DFT results

- tetragonal Mn₂CaF₆ (I4/mmm): r2SCAN+U volume of the unit cell (18 atoms) 218.7 Å³, volume per atom 12.15 Å³
- Mg3Ga2Al (Ibam): GGA-PBEsol unit cell volume (24 atoms) 470.0 Å³